Calculated properties

We ran r²SCAN+rVV10 on triclinic C$_{15}$H$_{18}$INO (P$\bar{1}$, #2) and found that its effective hole mass at 14 degrees from the direction perpendicular to the a–c plane is 2.6 m0, its effective mass of holes at an angle of 12° to [101] is 7.7 m0 and its effective mass of holes at an angle of 23° to [10$\bar{1}$] is 12 m0.
We ran DFT (r2SCAN) on rhombohedral O$_{6}$TeW (R$\bar{3}$, #148) and found that its valence-band hole effective mass within the ab plane is 4.1 m0 and its hole eff. mass (c direction) is 2.4 m0.